r²SCAN run on Cs3Y3PuO8 (R-3m, no. 166) finished: plutonium site moment = 3.57 Bohr magnetons
r²SCAN run on Sc6RuSb2 (P-62m, no. 189) finished: ruthenium site moment = 0.06 Bohr magnetons
r²SCAN run on Ba2LaReO6 (Fm-3m) finished: lanthanum site moment = 0.03 Bohr magnetons, rhenium site moment = 0.90 Bohr magnetons
r²SCAN run on NaNpS2 (I41/amd) finished: neptunium site moment = 3.67 Bohr magnetons, sulfur site moment = -0.04 Bohr magnetons